First-principles data

1. Cu₃NbSe₃S [R3m]: hybrid DFT (HSE06) (remark: doubtful: it includes the strain energy of another functional's geometry) enthalpy of mixing ΔH_mix from the P4̄3m end members Cu₃NbS₄ and Cu₃NbSe₄ -1.830 meV per atom